Simulation summary

[r²SCAN+rVV10 shifted to the HSE06 gap] Na2Ag2PaTe4 (space group C2/m): refractive index at long wavelengths = 2.82, electronic permittivity = 7.93, refractive index at 589 nm = 3.31, birefringence at long wavelengths = 0.094, birefringence at 589 nm = 0.191, onset of direct absorption at 1 per μm = 1.89 eV
[r²SCAN] orthorhombic YIrZn2 (space group #62): nearest neighbours (Ir–Zn) = 2.55 Å, nearest neighbours (Y–Ir) = 2.78 Å
[r²SCAN+U] orthorhombic Y3MoO7 (space group #20), neutral Mo vacancy, at the Mo-rich extreme (remark: Another defect let the crystal relax to a form that is 6 meV per atom lower, so the crystal is unstable at 0 K, and these numbers are for the undistorted form): formation energy = 6.56 eV
[HISS] monoclinic CsBiGeS4 (space group #14), structure relaxed with r2SCAN+rVV10: calculated band gap = 2.86 eV; vs measured: CsBiGeS4 (monoclinic): band gap 2.28 eV
[r²SCAN] tetragonal Sr5Ni2Bi (space group #140): shear modulus = 13.6 GPa, Young's modulus = 35.2 GPa, Poisson ratio = 0.29, density = 4.78 g/cm³, hydrostatic bulk modulus = 28.2 GPa, universal anisotropy index = 0.45
[r²SCAN] GaAl2N3 (space group Cc): volume = 10.7 Å³ per atom
[r²SCAN+rVV10] glassy Si0.73H0.27 (ρ = 1.958 g/cm³) (remark: a learned potential made the glass): harmonic heat capacity (100 K) = 0.320 J/(g K), harmonic heat capacity (150 K) = 0.496 J/(g K), harmonic heat capacity (200 K) = 0.640 J/(g K), harmonic heat capacity (250 K) = 0.747 J/(g K), harmonic heat capacity (300 K) = 0.825 J/(g K), harmonic heat capacity (400 K) = 0.925 J/(g K)
[r²SCAN+U] triclinic AgMo3O4(PO4)3 (space group #2): elastic constant (C45) = 5.6 GPa, elastic constant (C46) = 0.6 GPa, elastic constant (C56) = 4.8 GPa